DFT results

## MoTeO6 (R-3, #148), at a temperature of 300 K
r2SCAN results
median MFP of heat-carrying phonons: 33 nm
median vg (heat carriers): 5.1 km s⁻¹
median lifetime of the phonons responsible for heat conduction: 6.4 ps

## CrB-type YSi (Cmcm), at 600 K
r2SCAN results
median MFP of heat-carrying phonons: 45 nm
median vg (heat carriers): 3.5 km s⁻¹
median lifetime of the phonons responsible for heat conduction: 12 ps

## InAlN2 (Pna21), at 600 K
r2SCAN results
median MFP of heat-carrying phonons: 210 nm
median vg (heat carriers): 3.6 km s⁻¹
median lifetime of the phonons responsible for heat conduction: 51 ps

## manganese indium chromium oxide (MnInCrO4) (Imma, #74), at a temperature of 300 K
r2SCAN+U results
median MFP of heat-carrying phonons: 180 nm
median vg (heat carriers): 3.2 km s⁻¹
median lifetime of the phonons responsible for heat conduction: 52 ps

## barium iron selenide (BaFe2Se3) (Pmc2_1, #26), at a temperature of 300 K
r2SCAN+rVV10 results
median MFP of heat-carrying phonons: 3.3 nm
median vg (heat carriers): 1.4 km s⁻¹
median lifetime of the phonons responsible for heat conduction: 2.9 ps

## zinc manganese selenide (Zn3MnSe4) (P-43m, #215), at a temperature of 300 K
r2SCAN results
median MFP of heat-carrying phonons: 150 nm
median vg (heat carriers): 2.2 km s⁻¹
median lifetime of the phonons responsible for heat conduction: 54 ps

## Sc2Te3 (Immm), at 600 K
r2SCAN+rVV10 results
median MFP of heat-carrying phonons: 12 nm
median vg (heat carriers): 2.0 km s⁻¹
median lifetime of the phonons responsible for heat conduction: 7.8 ps

## Ruddlesden–Popper TiLaKO4, at a temperature of 300 K
r2SCAN results
median MFP of heat-carrying phonons: 14 nm
median vg (heat carriers): 3.1 km s⁻¹
median lifetime of the phonons responsible for heat conduction: 5.0 ps

## Ca3SbN (Pm-3m, #221), at a temperature of 300 K
r2SCAN results
median MFP of heat-carrying phonons: 12 nm
median vg (heat carriers): 2.8 km s⁻¹
median lifetime of the phonons responsible for heat conduction: 6.3 ps

## Sr2InRh3O8 (R3m), at 300 K
r2SCAN results
median MFP of heat-carrying phonons: 6.8 nm
median vg (heat carriers): 2.8 km s⁻¹
median lifetime of the phonons responsible for heat conduction: 2.5 ps

## barium indium arsenide (Ba3In2As4) (C2/m, #12), at a temperature of 300 K
r2SCAN+rVV10 results
median MFP of heat-carrying phonons: 14 nm
median vg (heat carriers): 1.4 km s⁻¹
median lifetime of the phonons responsible for heat conduction: 9.2 ps

## pyrophanite (manganese metatitanate) (R-3, #148), at a temperature of 600 K
r2SCAN+U results
median MFP of heat-carrying phonons: 19 nm
median vg (heat carriers): 3.9 km s⁻¹
median lifetime of the phonons responsible for heat conduction: 3.7 ps

## GaBaAsO (P6_3mc, #186), at a temperature of 600 K
r2SCAN results
median MFP of heat-carrying phonons: 12 nm
median vg (heat carriers): 2.0 km s⁻¹
median lifetime of the phonons responsible for heat conduction: 6.1 ps

## ordered Mg0.5Cd0.5Se (Pmc2_1, #26), at a temperature of 300 K
r2SCAN+rVV10 results
median MFP of heat-carrying phonons: 76 nm
median vg (heat carriers): 1.7 km s⁻¹
median lifetime of the phonons responsible for heat conduction: 42 ps

## barium strontium gold phosphide (BaSrAuP) (F-43m, #216), at a temperature of 300 K
r2SCAN+rVV10 results
median MFP of heat-carrying phonons: 3.1 nm
median vg (heat carriers): 1.6 km s⁻¹
median lifetime of the phonons responsible for heat conduction: 2.9 ps

## ZnFeP2O7 (P-1), at 300 K
r2SCAN+U results
median MFP of heat-carrying phonons: 8.4 nm
median vg (heat carriers): 2.8 km s⁻¹
median lifetime of the phonons responsible for heat conduction: 2.9 ps